Within r2SCAN, Ge2 Ir1 Ru1 Yb1 [I-4m2] is found to have a quadrupole asymmetry parameter for ruthenium of 0.00, an electric field gradient Vzz at Ge of 5.39 ×10²¹ V/m² and a quadrupole asymmetry parameter for germanium of 0.44. Ag1 Ga1 O1 S1 [P21/c] was studied in r2SCAN, where its maximum Pockels coefficient r_max equals 0.00 pm/V, its largest product of the cubed refractive index and the Pockels coefficient equals 0.00 pm/V and its highest n³r normalized by the relative permittivity in the field direction equals 0.00 pm/V. the trigonal SiTe2 (01-11)/fcc Au (100) interface, coincidence cell 3 was studied in r2SCAN+rVV10, where its ideal work of separation (W_sep) equals 1.23 J/m^2, its minimum atom–atom distance between film and substrate equals 2.52 Å and its work function difference (SiTe2 minus Au) equals -0.314 eV. Within r2SCAN, half-Heusler ErAuSn [F-43m] is found to have an average phonon frequency of the Er atoms of 111 cm⁻¹, an average phonon frequency of the Au atoms of 95 cm⁻¹ and an average phonon frequency of the Sn atoms of 127 cm⁻¹. a-SiO2/largely crystalline HfO2 with a layer of (Al,Dy)Ox, Al:Dy = 50:50 was studied in r2SCAN (remark: a learned potential made the glass), where its shift in threshold voltage equals -0.203 V, its thickness increase equals 2.230 Å and its (E − E_crystalline oxide) per cation equals 0.156 eV. Al3 Ca1 Pt2 [C2/m] was studied in r2SCAN, where its ρλ product along the least favorable axis equals 36.5 ×10⁻¹⁶ Ω m². Within r2SCAN with HSE06 band edges, interstitial Li in Li2W2O7 [P-1] is found to have an unpaired-spin count for q = +1 of 0.00 and an unpaired-spin count for q = 0 of 1. Within r2SCAN, CdGa4As4S [R3m] is found to have an average phonon frequency of the Cd atoms of 100 cm⁻¹, an average phonon frequency of the Ga atoms of 177 cm⁻¹, an average phonon frequency of the As atoms of 184 cm⁻¹ and an average phonon frequency of the S atoms of 255 cm⁻¹.